First-principles data

BaAsO3 in Fm-3m
functional: MACE-MPA-0+D3(BJ) (machine-learned potential)
unit-cell volume: 538.9 Å³
number of formula units Z: 8

As1 O3 Tl1 in #148
functional: r2SCAN+rVV10
unit cell volume (hexagonal axes, 30 atoms): 466.8 Å³
volume per atom: 15.56 Å³

Eu5Pd2 in C2/c
functional: PET-OMat-S (machine-learned potential)
unit-cell volume: 909.3 Å³
number of formula units Z: 4

Al3 Hf2 Pd1 in #166
functional: HSE
unit cell volume (hexagonal axes): 305.8 Å³
number of atoms in the cell: 18
volume per atom: 16.99 Å³

F16 La16 Ni7 O24 V1 in #2
functional: r2SCAN+U
cell volume V: 867.2 Å³
number of formula units Z: 1

Al2 As1 Sb1 in #160
functional: GGA-PBE
conventional cell volume (hexagonal axes): 321.9 Å³
number of formula units Z: 3

Cu7V6O19 in P-1
functional: r2SCAN+U
unit-cell volume: 342.7 Å³
number of formula units Z: 1

Ge2 La2 Sc1 Zr1 in #71
functional: PET-OMat-S (machine-learned potential)
cell volume V: 309.7 Å³
number of atoms in the cell: 12